Simulation summary

With HSE06+BSE, we obtain for lithium potassium molybdate (I-4) an E_b (lowest direct exciton) of 3.527 eV, an optical gap (lowest bright exciton) of 3.061 eV and a n_BSE(589 nm) of 1.685.
With HSE06+BSE, we obtain for MnMgC2O6 (R-3) an E_b (lowest direct exciton) of 1.551 eV, an optical gap (lowest bright exciton) of 4.896 eV and a n_BSE(589 nm) of 1.710.
Calculations on NaTaF6 (P42/mcm) (+6.75% shear strain between [001] and [110]) with HSE06+BSE yield an E_b (lowest direct exciton) of 3.870 eV, an optical gap (lowest bright exciton) of 5.825 eV and a n_BSE(589 nm) of 1.528.
Calculations on CdI2-type ytterbium(II) iodide with HSE06+BSE yield an E_b (lowest direct exciton) of 0.771 eV, an optical gap (lowest bright exciton) of 4.546 eV and a n_BSE(589 nm) of 2.133.
Calculations on ScCuSSe(100) surface (C2/m) (t_film = 6.2 Å) with HSE06+BSE yield an E_b (lowest direct exciton) of 0.612 eV.
Calculations on delafossite AgAlO2 (R-3m) (at 3 GPa) with HSE06+BSE yield an E_b (lowest direct exciton) of 0.428 eV, an optical gap (lowest bright exciton) of 3.875 eV and a n_BSE(589 nm) of 2.470.
With G0W0+BSE, we obtain for carbon dioxide (P42/mnm) (initial space group P42/mnm) an E_b (lowest direct exciton) of 4.693 eV and a n_BSE(589 nm) of 1.486. In experiments on CO2 (solid, Pa-3), the refractive index is 1.41 (at 589 nm).
Calculations on GeTiO4 (C2221) (fixed GeSiO4 cell) with HSE06+BSE yield an E_b (lowest direct exciton) of 1.673 eV, an optical gap (lowest bright exciton) of 4.485 eV and a n_BSE(589 nm) of 1.901.
Calculations on RbLiWO4 (I-4) with HSE06+BSE (remark: doubtful: the reference from which the result counts may be unsound) yield an E_b (lowest direct exciton) of 2.793 eV.
Calculations on ilmenite-type LiNbO3 (R-3) (+4.5% shear strain between [1-100] and [11-20]) with HSE06+BSE yield an E_b (lowest direct exciton) of 0.936 eV, an optical gap (lowest bright exciton) of 4.578 eV and a n_BSE(589 nm) of 2.199. Experimentally, unstrained LiNbO3 (trigonal, R3c) has a refractive index of 2.286 (at 633 nm).
Calculations on orthorhombic indium vanadate with G0W0+BSE yield an E_b (lowest direct exciton) of 1.076 eV, an optical gap (lowest bright exciton) of 4.317 eV and a n_BSE(589 nm) of 2.026.
With HSE06+BSE, we obtain for CuC4N3 (Ima2) an E_b (lowest direct exciton) of 1.332 eV, an optical gap (lowest bright exciton) of 3.289 eV and a n_BSE(589 nm) of 2.241.
Calculations on C14H24Ge2 (C2/m) with HSE06+BSE yield an E_b (lowest direct exciton) of 2.421 eV and a n_BSE(589 nm) of 1.747.
Calculations on MgCd2WN4 (I-42m) (on the lattice of MgZn2WN4) with G0W0+BSE yield an E_b (lowest direct exciton) of 0.353 eV and a n_BSE(589 nm) of 2.686.
With G0W0+BSE, we obtain for C2Cl4S2 (P21/c) an E_b (lowest direct exciton) of 2.058 eV, an optical gap (lowest bright exciton) of 5.230 eV and a n_BSE(589 nm) of 1.862.
Calculations on BaZnCO3F2 (P63/m) with HSE06+BSE yield an E_b (lowest direct exciton) of 2.138 eV and a n_BSE(589 nm) of 1.739.
Calculations on calcium silicon nitride (I-42d) with HSE06+BSE yield an E_b (lowest direct exciton) of 0.639 eV, an optical gap (lowest bright exciton) of 4.958 eV and a n_BSE(589 nm) of 2.213.
With HSE06+BSE, we obtain for nitrogen dioxide (Im-3) an E_b (lowest direct exciton) of 3.972 eV and an optical gap (lowest bright exciton) of 3.261 eV.
Calculations on C6H8B2O4 (P-1) with HSE06+BSE yield an E_b (lowest direct exciton) of 1.373 eV, an optical gap (lowest bright exciton) of 2.870 eV and a n_BSE(589 nm) of 1.910.
Calculations on Sr2SH2 (P-3m1) (fixed Ba2SH2 cell) with HSE06+BSE yield an E_b (lowest direct exciton) of 0.819 eV, an optical gap (lowest bright exciton) of 3.335 eV and a n_BSE(589 nm) of 2.247.
Calculations on BaMg2O3 (Immm) with HSE06+BSE yield an E_b (lowest direct exciton) of 0.508 eV and a n_BSE(589 nm) of 2.017.
Calculations on BaSrGa2F10 (C2) with HSE06+BSE yield an E_b (lowest direct exciton) of 2.180 eV, an optical gap (lowest bright exciton) of 6.388 eV and a n_BSE(589 nm) of 1.503.
With G0W0+BSE, we obtain for MgSnF6 (R-3) an E_b (lowest direct exciton) of 2.741 eV, an optical gap (lowest bright exciton) of 7.694 eV and a n_BSE(589 nm) of 1.391.
With HSE06+BSE, we obtain for pyrite-type magnesium peroxide an E_b (lowest direct exciton) of 3.944 eV and an optical gap (lowest bright exciton) of 5.390 eV.